Simulation summary

According to r2SCAN+D3(BJ), cubic niobium monoxide in Pm-3m, no. 221 has a volume of the conventional unit cell (6 atoms) of 74.31 Å³. According to PBE0, tetragonal Zn3Ca2S4Se in I-4m2, no. 119 has a volume of the conventional unit cell of 488.9 Å³ and a number of atoms in the cell of 20.